Calculated properties

LDA run on Sn2Si3 (space group Cm) finished: cell volume (20 atoms) = 501.2 Å³, volume per atom = 25.06 Å³